Simulation summary

PtGeS4 [C2/m]; r2SCAN+rVV10; second-order elastic constant C46: -8.5 GPa
NiO₆Se₂ [P2₁/c]; r2SCAN+U; second-order elastic constant C44: 67.4 GPa; second-order elastic constant C55: 46.2 GPa; second-order elastic constant C66: 30.9 GPa; second-order elastic constant C15: 9.0 GPa; second-order elastic constant C25: 2.9 GPa; second-order elastic constant C35: 3.0 GPa
BrO₄WY [P1̄]; r²SCAN; second-order elastic constant C11: 90.8 GPa; second-order elastic constant C12: 20.3 GPa; second-order elastic constant C13: 37.6 GPa; second-order elastic constant C22: 128 GPa; second-order elastic constant C23: 22.9 GPa; second-order elastic constant C33: 115 GPa
Cu₂LaSc [P4/mmm]; r²SCAN; second-order elastic constant C11: 100 GPa; second-order elastic constant C12: 48.9 GPa; second-order elastic constant C13: 57.6 GPa; second-order elastic constant C33: 120 GPa; second-order elastic constant C44: 22.8 GPa; second-order elastic constant C66: 48.1 GPa
AuGa₆Y [P4/mmm]; r²SCAN; second-order elastic constant C11: 92.4 GPa; second-order elastic constant C12: 88.9 GPa; second-order elastic constant C13: 67.2 GPa; second-order elastic constant C33: 134 GPa; second-order elastic constant C44: 34.9 GPa; second-order elastic constant C66: 23.8 GPa
Gd2Si2O7 [C2/m]; r²SCAN; second-order elastic constant C46: 31.0 GPa
Lu3CuO6 [P-1]; r²SCAN; second-order elastic constant C24: 1.9 GPa; second-order elastic constant C25: -8.6 GPa; second-order elastic constant C26: 8.8 GPa; second-order elastic constant C34: -11.7 GPa; second-order elastic constant C35: -27.5 GPa; second-order elastic constant C36: -2.5 GPa
Na₄O₅Se [P1̄]; r²SCAN; second-order elastic constant C45: -5.6 GPa; second-order elastic constant C46: 2.0 GPa; second-order elastic constant C56: -3.9 GPa
S₂SeSiY₄ [P2/m]; r²SCAN; second-order elastic constant C44: 69.7 GPa; second-order elastic constant C55: 69.9 GPa; second-order elastic constant C66: 56.3 GPa; second-order elastic constant C15: -21.8 GPa; second-order elastic constant C25: 20.9 GPa; second-order elastic constant C35: 1.5 GPa
Ag₃LiO₆Ru₂ [C2/m]; r²SCAN; second-order elastic constant C46: -4.0 GPa
β2-F₆Na₂Th; r²SCAN; second-order elastic constant C11: 81.8 GPa; second-order elastic constant C12: 39.2 GPa; second-order elastic constant C13: 35.3 GPa; second-order elastic constant C33: 151 GPa; second-order elastic constant C44: 31.9 GPa; second-order elastic constant C14: -3.1 GPa
NbCr4Ga [F-43m]; r²SCAN; second-order elastic constant C11: 334 GPa; second-order elastic constant C12: 167 GPa; second-order elastic constant C44: 107 GPa
KO₅TeV [P2₁/c]; r²SCAN; second-order elastic constant C44: 20.1 GPa; second-order elastic constant C55: 33.8 GPa; second-order elastic constant C66: 20.9 GPa; second-order elastic constant C15: 18.9 GPa; second-order elastic constant C25: 5.6 GPa; second-order elastic constant C35: 16.8 GPa
IrRhSr₂Zn₆ [R3̄m]; r²SCAN; second-order elastic constant C11: 100 GPa; second-order elastic constant C12: 46.9 GPa; second-order elastic constant C13: 61.6 GPa; second-order elastic constant C33: 79.7 GPa; second-order elastic constant C44: 44.9 GPa; second-order elastic constant C14: -31.1 GPa
Al₅Ti₃ [Pmmm]; r²SCAN; second-order elastic constant C44: 109 GPa; second-order elastic constant C55: 91.7 GPa; second-order elastic constant C66: 111 GPa
Remeika phase Rh₄Sn₁₃Sr₃; r²SCAN; second-order elastic constant C11: 133 GPa; second-order elastic constant C12: 47.4 GPa; second-order elastic constant C44: 30.1 GPa